{"formula": "amorphous Ta0.5Ba0.3Al0.2O1.85", "xc": "r²SCAN+rVV10", "remark": "a learned potential made the glass", "vibrational entropy at 300 K [k_B per atom]": 2.66, "phonon zero-point energy [meV per atom]": 68.9}